{"compound": "ZnAl2SeTe3", "space_group": "P1", "method": "vdW-DF-C09", "energy of formation [eV per atom]": -0.50}
{"compound": "intermetallic Ba2SrBi2", "space_group": "P-3m1", "method": "vdW-DF2", "energy of formation [eV per atom]": -0.96}
{"compound": "NiCoO2 (nickel cobalt oxide)", "space_group": "R-3m", "method": "RPA@PBEsol", "remark": "doubtful: it includes the strain energy of another functional's geometry", "energy of formation [eV per atom]": -0.88}
{"compound": "intermetallic NbFeGa5", "space_group": "P4/mmm", "method": "PET-OMat-S (machine-learned potential)", "energy of formation [eV per atom]": -0.18}